Task: estimate the DFT (PBEsol) result for LaSc<sub>2</sub>Si<sub>3</sub> [P4/mmm].
Answer: lowest zone-centre optic mode frequency (negative when imaginary) 46.17 cm⁻¹

Q: What does EAM (force field) give for Ag<sub>5</sub>AuCu<sub>2</sub> [I4/mmm]?
A: The lowest zone-centre optic mode frequency (negative when imaginary) is 50.00 cm⁻¹.

Q: What does HSE06 hybrid DFT give for Mg<sub>2</sub>Pb<sub>3</sub>S<sub>3</sub>Se<sub>2</sub> [R-3m]?
A: The lowest zone-centre optic mode frequency (negative when imaginary) is 34.16 cm⁻¹.

Task: estimate the r2SCAN meta-GGA result for Ca<sub>2</sub>Zn<sub>2</sub>Sb<sub>2</sub>O [P6<sub>3</sub>/mmc].
Answer: lowest zone-centre optic mode frequency (negative when imaginary) 41.21 cm⁻¹

Q: What does HSE06 hybrid DFT give for HfRhNiZn [I-4m2]?
A: The lowest zone-centre optic mode frequency (negative when imaginary) is 133.7 cm⁻¹.

Q: What does r2SCAN meta-GGA give for Ge3Sn2Se2Te3 [C2/m]?
A: The lowest zone-centre optic mode frequency (negative when imaginary) is -96.69 cm⁻¹.

Q: What does BEEF-vdW give for SrCu [Cmcm]?
A: The lowest zone-centre optic mode frequency (negative when imaginary) is 87.41 cm⁻¹.

Q: What does r2SCAN meta-GGA give for Ta2VCo2Ru [C2/m]?
A: The lowest zone-centre optic mode frequency (negative when imaginary) is 83.17 cm⁻¹.

Q: What does DFT (PBEsol) give for B2 NiMn [Pm-3m] (+0.8% uniaxial strain along [110])?
A: The lowest zone-centre optic mode frequency (negative when imaginary) is 254.9 cm⁻¹.

Task: estimate the HISS+SOC result for Ta4Cr3 [P6/mmm].
Answer: lowest zone-centre optic mode frequency (negative when imaginary) 89.96 cm⁻¹

Q: What does SevenNet-0 (machine-learned potential) give for In<sub>2</sub>Si<sub>2</sub>S<sub>3</sub>O<sub>3</sub> [P1]?
A: The lowest zone-centre optic mode frequency (negative when imaginary) is 39.18 cm⁻¹.

Task: estimate the DFT (PBEsol) result for HfNb3Si2C6 [P3m1] (on the lattice of HfTi3Si2C6).
Answer: lowest zone-centre optic mode frequency (negative when imaginary) 40.77 cm⁻¹

Q: What does PET-OMat-S (machine-learned potential) give for HfMo<sub>5</sub>Ga<sub>2</sub> [P-4m2]?
A: The lowest zone-centre optic mode frequency (negative when imaginary) is 110.8 cm⁻¹.

Task: estimate the MACE-MPA-0 (machine-learned potential) result for WMoRhPt [Pmmm].
Answer: lowest zone-centre optic mode frequency (negative when imaginary) 91.76 cm⁻¹

Task: estimate the MACE-MPA-0 (machine-learned potential) result for Sc2ZrZn3 [P4/mmm].
Answer: lowest zone-centre optic mode frequency (negative when imaginary) 94.81 cm⁻¹

Task: estimate the HSE12s result for Ta4Pd [I4/mmm].
Answer: lowest zone-centre optic mode frequency (negative when imaginary) 88.66 cm⁻¹